Calculated properties

cubic CrFeRuSi (F-43m, #216); r²SCAN; 3p-projected electron count per Si site in the occupied bands: 2.9; occupied Si 3p band center relative to the valence band maximum: -4.66 eV
tetragonal Ag5ZnSb (P4/mmm, #123); r²SCAN; 4d-projected electron count per Ag site in the occupied bands: 9.9; Ag 4d-band center vs. E_F (occupied states): -4.96 eV; 3d-projected electron count per Zn site in the occupied bands: 10; Zn 3d-band center vs. E_F (occupied states): -7.63 eV; 5s-projected electron count per Sb site in the occupied bands: 1.8; Sb 5s-band center vs. E_F (occupied states): -9.30 eV
tetragonal Cs4TlSbCl12 (I4_1/amd, #141); r2SCAN+rVV10; 5p-projected electron count per Cs site in the occupied bands: 6.0; occupied Cs 5p band center relative to the valence band maximum: -6.14 eV; 6s-projected electron count per Tl site in the occupied bands: 1.0; occupied Tl 6s band center relative to the valence band maximum: -5.35 eV; 6p-projected electron count per Tl site in the occupied bands: 1.4; 5s-projected electron count per Sb site in the occupied bands: 1.3
rhombohedral LaSc2Pd4Al (R-3m, #166); r²SCAN; 5d-projected electron count per La site in the occupied bands: 2.1; La 5d-band center vs. E_F (occupied states): -1.89 eV; 4f-projected electron count per La site in the occupied bands: 0.1; La 4f-band center vs. E_F (occupied states): -1.83 eV; 3d-projected electron count per Sc site in the occupied bands: 1.7; Sc 3d-band center vs. E_F (occupied states): -2.42 eV